{"formula": "Y3TiCo8", "sg": "R3m", "xc": "DFT-LDA", "total spin moment [μB per formula unit]": 0.00}